{"compound": "pyrochlore Ru₂Gd₂O₇", "system": "(100) facet, half a plane of Gd₂Ru₂ termination above O", "method": "r2SCAN", "Δz of surface Gd (positive away from the slab center) [angstrom]": -0.39, "Δz of surface Ru (positive away from the slab center) [angstrom]": -0.96}